Calculated properties

| Formula | Space group | Case | Functional | Remark | E_form [eV] |
|---|---|---|---|---|---|
| fluorite-type strontium fluoride | - | neutral fluorine vacancy defect (Vac(F)), in the fluorine-rich limit | DFT (r2SCAN) | - | 6.93 |
| NbO(AsO4) | #85 | neutral oxygen vacancy defect (Vac(O)), in the oxygen-rich limit | hybrid DFT (HSE06) | - | 2.44 |
| Eu4AmO(BO3)3 | #8 | neutral oxygen vacancy defect (Vac(O)), Wyckoff 2a, (x, y, z) = (0.18, 0, 0.09), O-rich chemical potentials | DFT (r2SCAN) | - | 6.17 |
| HgZrO3 | R-3c | neutral O vacancy, O-rich | DFT (r2SCAN) | - | 2.87 |
| NaTl3Br4 | #65 | neutral thallium vacancy defect (Vac(Tl)) (site 1 of 2), 32-site supercell, all Δμ = 0 relative to the elemental phases | hybrid DFT (HSE06) | doubtful: it includes the strain energy of another functional's geometry | 1.98 |
| Y2AlSiSe4 | P-3m1 | neutral Se vacancy, Se-rich | hybrid DFT (HSE06) | - | 3.90 |
| CsMgAgSe2 | #12 | neutral silver vacancy defect (Vac(Ag)), 30-site supercell, all Δμ = 0 relative to the elemental phases | hybrid DFT (HSE06) | doubtful: it includes the strain energy of another functional's geometry | 1.57 |
| Y3PtAl3Ge2 | P-62m | neutral Al-on-Ge antisite, 27-atom cell, from the pure elements | DFT (r2SCAN) | - | 0.70 |
| Sc5Ni2Bi | #140 | neutral bismuth vacancy defect (Vac(Bi)), 32-site supercell, all Δμ = 0 relative to the elemental phases | hybrid DFT (HSE06) | doubtful: it includes the strain energy of another functional's geometry | 2.83 |
| yttrium oxytelluride | #139 | neutral hydrogen interstitial defect (H(i)), 25-site supercell, all Δμ = 0 relative to the elemental phases | PET-MAD-S 1.6 (machine-learned potential) | - | 1.41 |
| Ba3InSb2O9 | #164 | neutral oxygen vacancy defect (Vac(O)) (next to 1 In and 1 Sb), 45-site supercell, all Δμ = 0 relative to the elemental phases | hybrid DFT (HSE06) | doubtful: it includes the strain energy of another functional's geometry | 3.12 |
| PdSb2O6 | P-31m | neutral O vacancy, O-rich | DFT (r2SCAN) | - | 3.54 |
| SrTa3O6 | #160 | neutral strontium vacancy defect (Vac(Sr)), 50-site supercell, all Δμ = 0 relative to the elemental phases | r2SCAN+SOC | - | -3.04 |
| Mg3MnN3 | #143 | neutral magnesium antisite on the manganese site (Mg(Mn)), 42-site supercell, all Δμ = 0 relative to the elemental phases | DFT (PBEsol) | - | 1.07 |
| ordered Ba0.2Sr0.8O | #12 | neutral strontium vacancy defect (Vac(Sr)), Wyckoff position 4i (0.2, 0, 0.8), Sr-rich limit | DFT (r2SCAN) | - | 7.93 |
| Pd5Pb3 | #15 | neutral palladium vacancy defect (Vac(Pd)), in the palladium-rich limit | DFT (r2SCAN) | - | 0.36 |
| Ca2Pd4Ga3Sb | #115 | neutral gallium vacancy defect (Vac(Ga)) (4-fold site), 30-site supercell, all Δμ = 0 relative to the elemental phases | DFT (r2SCAN) | - | 0.70 |
| CaY2Te3 | #164 | neutral tellurium antisite on the calcium site (Te(Ca)), 24-site supercell, all Δμ = 0 relative to the elemental phases | DFT (PBEsol) | - | 2.86 |
| WTiO4 | #4 | neutral titanium vacancy defect (Vac(Ti)), 24-site supercell, all Δμ = 0 relative to the elemental phases | DFT (PBEsol) | - | 4.08 |
| FeGa7(BAs4O16)(AsO4)5 | #5 | neutral oxygen vacancy defect (Vac(O)), in the oxygen-rich limit | r2SCAN+U | - | 2.48 |
| lanthanum copper oxyselenide | #129 | neutral copper vacancy defect (Vac(Cu)), in the copper-rich limit | DFT (r2SCAN) | - | 0.04 |
| NaBa3Ta2O9 | #164 | neutral oxygen vacancy defect (Vac(O)) (next to 1 Ta), 45-site supercell, all Δμ = 0 relative to the elemental phases | SevenNet-l3i5 (machine-learned potential) | - | -1.05 |
| Hf3ZrS2Se6 | #1 | neutral hafnium vacancy defect (Vac(Hf)) (next to 2 S and 4 Se), 36-site supercell, all Δμ = 0 relative to the elemental phases | rVV10 | doubtful: it relaxed to a cell whose proportions differ from the given one's by over 8% | 6.52 |
| CaRuO4 | #80 | neutral calcium self-interstitial (Ca(i)), 24-site supercell, all Δμ = 0 relative to the elemental phases | MACE-MPA-0 (machine-learned potential) | - | -3.43 |